AlYPAs in Cm, no. 8 by GGA-PBEsol (remark: doubtful: the gap is so narrow that the bands may be crossed or inverted) -> computed smallest direct gap 0.086 eV
MgSi4 in I4/m by GGA-PBEsol -> resistivity from phonons at 300 K (in the basal plane) 16.40 μΩ cm, resistivity from phonons at 300 K (along c) 9.598 μΩ cm, electron-phonon coupling constant λ 1.058, electrons' mean free path at 300 K 6.061 nm
FeRu2P3 in Pnma by r²SCAN -> volume 12.8 Å³ per atom
Al3GaO6 in P-1, no. 2, CB electrons by r2SCAN + spin-orbit coupling -> Seebeck coefficient at 300 K (doping 1e+18 per cm³) -369 μV/K, Seebeck coefficient at 300 K (doping 1e+19 per cm³) -182 μV/K, Seebeck coefficient at 300 K (doping 1e+20 per cm³) -53 μV/K
Er2O2S in P-3m1, no. 164 by r2SCAN+SOC -> net magnetic moment 1.18 μB per atom
Ag4LaCa in F-43m, no. 216 by r²SCAN -> formation energy -0.21 eV per atom
AlInF4 in Imma, no. 74 by an optimally tuned hybrid (PBE-based, with a spin-orbit correction) -> computed excess of the least direct gap over the band gap, by the optimally tuned hybrid 0.14 eV
spinel Rh2CdO4, at T = 600 K by r²SCAN -> cubic forces at classical thermal displacements percent of harmonic 20, four phonon percent of heat carrying phonons scattering 8, tunnelling percent of conductivity 5
full-Heusler AlFe2Ta, +1.6% (110) biaxial strain by r²SCAN -> lowest optical phonon at the zone centre (negative if imaginary) 208.4 cm⁻¹, mean lattice thermal conductivity at 300 K 27.28 W/(m K), mean lattice thermal conductivity at 300 K with a single isotope of each element 27.69 W/(m K)
In2LiAsTe2 in I-4m2, no. 119 by BEEF-vdW -> lowest optical phonon at the zone centre (negative if imaginary) 46.07 cm⁻¹
B1 BiY by PBEsol + spin-orbit coupling -> electron phonon coupling lambda 0.14, three lowest branches share of lambda 41 %, superconducting temperature 0.00 K, superconducting temperature anisotropic 0.00 K, Sommerfeld coefficient with phonon enhancement 1.0 mJ/(K² mol of formula units), states of both spins at Fermi level 0.19 per eV per atom
MgBe4CdTe6 in P3 by HSE (remark: doubtful: it includes the strain energy of another functional's geometry) -> energy of mixing from Be5CdTe6 and Mg5CdTe6 in the P31m structure 43.96 meV/atom